Simulation summary

NiV2O6 (space group P42/mnm, tetragonal); r²SCAN+U (remark: has imaginary modes; without LO-TO splitting); highest zone-center phonon frequency 844 cm-1